First-principles data

With r2SCAN, we obtain for orthorhombic BaCuCrS₃ (space group Cmcm, #63) an electrons per atom (filled shells, Ba 5p) of 6.0, a band centre from the valence band top (filled shells, Ba 5p) of -13.16 eV, an electrons per atom (filled shells, Cu 3d) of 9.7, a band centre from the valence band top (filled shells, Cu 3d) of -2.29 eV, an electrons per atom (filled shells, Cr 3d) of 4.7 and a band centre from the valence band top (filled shells, Cr 3d) of -2.68 eV.
Calculations on the (100) surface of Zr3Fe (space group C2/m) (ending in Zr over 2 Zr) with r2SCAN yield a tensile surface stress averaged over directions of 0.9 N/m.
Calculations on orthorhombic Ba₂PbSrO₄ (space group Cmmm, #65) with PBEsol yield a mean electron effective mass of 0.57 m_e.
Calculations on monoclinic La₂Pt₄B (space group P2₁/m, #11) with r2SCAN yield a states at the Fermi level of 0.34 per eV per atom.